compound	symmetry	method	result
Be4B6O12S	R3c	DFT-r2SCAN	unit-cell volume (hexagonal axes) 1087 Å³; number of atoms in the cell 138; volume per atom 7.880 Å³
LiBa3Nb2O5(BO3)2F	Imm2	DFT-r2SCAN	unit-cell volume (80 atoms) 1079 Å³
α-Sm	R-3m	LAK	unit-cell volume (hexagonal axes, 9 atoms) 333.7 Å³
Bi6VO12	R-3	DFT-r2SCAN	unit-cell volume (hexagonal axes, Z = 3) 837.3 Å³